Calculated properties

[PBEsol] CsAuICl (space group Cm): cell volume = 437.4 Å³, number of formula units Z = 2, volume per atom = 54.67 Å³
[r2SCAN] HfCoAl2 (space group Cmcm): unit cell volume = 244.0 Å³, number of formula units Z = 4, volume per atom = 15.25 Å³
[r2SCAN+rVV10] CuBeSeI (space group P-4m2): cell volume (8 atoms) = 173.5 Å³
[PET-OMAD-S (machine-learned potential)] Sr2AuSb (space group P4/mmm): conventional cell volume = 116.3 Å³, number of formula units Z = 1
[r2SCAN] Mo3B (space group Cmcm): cell volume V (16 atoms) = 208.2 Å³
[PBEsol] SbGa2AlN4 (space group P-42m): cell volume V (Z = 1) = 102.4 Å³
[WC] RbK2ReO4 (space group I-4): cell volume V = 309.0 Å³, number of atoms in the cell = 16
[r2SCAN] Ir4SbAs3S4 (space group R3): unit cell volume (hexagonal axes) = 611.6 Å³, number of formula units Z = 3
[PBEsol] Zn3Se2Te (space group P3m1): unit cell volume (6 atoms) = 144.8 Å³
[r2SCAN+D4] Cd3Hg3SeTe5 (space group Pmm2): cell volume V = 406.1 Å³, number of formula units Z = 1
[r2SCAN] ScRh5Ge3 (space group P63/m): unit cell volume (54 atoms) = 828.4 Å³, volume per atom = 15.34 Å³
[PBEsol] Tl2PdF3Cl (space group Amm2): cell volume (Z = 2) = 300.5 Å³
[optB88-vdW] Bi2Te3 (space group P-3c1): volume of the unit cell = 2619 Å³, number of formula units Z = 14
[rev-vdW-DF2] PtBr2F2 (space group Cmmm): cell volume V = 191.9 Å³, number of atoms in the cell = 10
[r2SCAN] Y2RhGa (space group P21/m): volume of the conventional unit cell (8 atoms) = 180.1 Å³, volume per atom = 22.51 Å³
[PBEsol] HgIn4P4Se (space group R3m): volume of the conventional unit cell (hexagonal axes, Z = 3) = 779.5 Å³